First-principles data

| formula | space group | case | functional | remark | result |
|---|---|---|---|---|---|
| weberite strontium pyroantimonate | - | (001)-oriented surface, terminated by half a plane of O over half a plane of Sr₂Sb₂, half a plane of O and O, from the bulk band edges | hybrid DFT (HSE06) | - | surface EA 3.90 eV |
| Sr₂Bi₂O₂S₃ | C2/m, no. 12 | - | DFT (r2SCAN) | - | electron Fröhlich coupling constant 1.94; electron polaron stabilization energy 63 meV; electron-polaron mass m_pol 0.70 m_0; αh 2.05; hole polaron binding energy 68 meV; effective mass of the hole polaron 0.88 m_0 |
| In₄Ga₃N₇ | I4̄m2, no. 119 | As_{N} (site 1 of 4), dopant: As, 7.14% | DFT (LDA) | - | calculated E_gap (HOMO-LUMO) 0.000 eV |
| MnPd₂Li | Fm3̄m, no. 225 | - | WC | - | net magnetic moment μ 1.11 μB per atom |
| Ni₂Ge₃O₈ | C2/m, no. 12 | - | hybrid DFT (HSE06) | - | ion-clamped dielectric constant 3.77; real part of the refractive index 1.94; birefringence 0.080; below-gap reflectance 0.103; αel 15.2 Å³ per formula unit |
| Bi₂AsTe | R3̄m, no. 166 | - | DFT (LDA) | doubtful: it includes the strain energy of another functional's geometry | heat of formation -0.02 eV/atom |
| junction between Cd₀.₀₆₂₅Mg₀.₉₃₇₅S₀.₅₆₂₅Se₀.₁₂₅Te₀.₃₁₂₅ and Zn₀.₆₈₇₅Cd₀.₃₁₂₅Se₀.₈₁₂₅Te₀.₁₈₇₅ (substrate: InP(001)) | - | - | HSE06+SOC | - | conduction band discontinuity ΔEc (positive if higher in Zn₀.₆₈₇₅Cd₀.₃₁₂₅Se₀.₈₁₂₅Te₀.₁₈₇₅) -0.681 eV; valence band discontinuity ΔEv (positive if higher in Cd₀.₀₆₂₅Mg₀.₉₃₇₅S₀.₅₆₂₅Se₀.₁₂₅Te₀.₃₁₂₅) -0.374 eV; calculated band gap Eg of Cd₀.₀₆₂₅Mg₀.₉₃₇₅S₀.₅₆₂₅Se₀.₁₂₅Te₀.₃₁₂₅ 2.728 eV; calculated band gap Eg of Zn₀.₆₈₇₅Cd₀.₃₁₂₅Se₀.₈₁₂₅Te₀.₁₈₇₅ 1.674 eV |
| VRh | P4/mmm, no. 123 | - | DFT (r2SCAN) | - | ⟨V_Bader⟩(V) 9.9 Å3; ⟨V_Bader⟩(Rh) 16.9 Å3 |
| SrPdSb | P6₃/mmc, no. 194 | - | PET-OMat-S (machine-learned potential) | without LO-TO splitting | highest optical phonon frequency at Γ 183 cm^-1 |
| Hf2CuPdAl2 | C2/m | - | hybrid DFT (HSE06) | - | average volume per atom 16.4 A^3/atom |
| Im-3m Nb(100) on I-42m Zr3GeO8(001) | - | - | r²SCAN+rVV10 | this method failed a lab check: work of separation | work of separation (WoS) 3.22 J m⁻² |
| LiRa₄Sb₃O₁₂ | Im3̄m, no. 229 | - | hybrid DFT (HSE06) | - | calculated electronic band gap Eg with SOC included 3.24 eV |